formula  symmetry  method  result
CaZnWO5  P21/c  r²SCAN  unit cell volume (Z = 4) 491.2 Å³; volume per atom 15.35 Å³
Te  Pm-3m  r²SCAN  unit cell volume 32.17 Å³; number of atoms in the cell 1
HfZr5S6  P-62m  PBEsol  unit cell volume 229.5 Å³; number of atoms in the cell 12
L21 MgNi2Sn  -  r²SCAN  unit cell volume 228.0 Å³; number of atoms in the cell 16
AlSb  Pa-3  PBEsol  unit cell volume (Z = 8) 424.8 Å³; volume per atom 26.55 Å³
Ag2Sn  Fm-3m  MACE-MPA-0 (machine-learned potential)  unit cell volume 283.7 Å³; number of atoms in the cell 12
KInSe2  C2/c  r²SCAN+rVV10  unit cell volume (Z = 16) 2000 Å³
Ag2ZnSnS4  I-4  r²SCAN  unit cell volume (16 atoms) 367.7 Å³; volume per atom 22.98 Å³
Ni2PdSb3Te  P3m1  r²SCAN  unit cell volume (7 atoms) 142.7 Å³
Ge  -  GFN1-xTB (tight binding)  unit cell volume (8 atoms) 195.1 Å³
BaGdAu2Ge2  P-3m1  r²SCAN  unit cell volume (Z = 1) 147.4 Å³
MgAlGaO4  Imma  PBEsol  unit cell volume 279.5 Å³; number of formula units Z 4